Ti11Ba4O26 (P1, No. 1) | r²SCAN (remark: signs depend on the cell's orientation) | second-harmonic coefficient (d13) -0.44 pm/V | second-harmonic coefficient (d23) -0.43 pm/V | second-harmonic coefficient (d12) -0.27 pm/V | second-harmonic coefficient (d14) 0.05 pm/V
GdYPt (Pnma) | r2SCAN+rVV10 | formation energy -0.9 eV/atom
InSc3O (R-3m, No. 166), phosphorus dopant on an oxygen site (PO), 1 in every 7 substituted | r²SCAN | substitution energy 4.0 eV
RuTi3Zr2 (R-3m, No. 166) | r²SCAN | plasma frequency 2.75 eV | rms Fermi velocity 2.22 ×10⁵ m/s | resistivity times mean free path 15.7 ×10⁻¹⁶ Ω m² | lowest plasma frequency 2.59 eV | highest plasma frequency 3.05 eV | resistivity times mean free path along best axis 12.7 ×10⁻¹⁶ Ω m²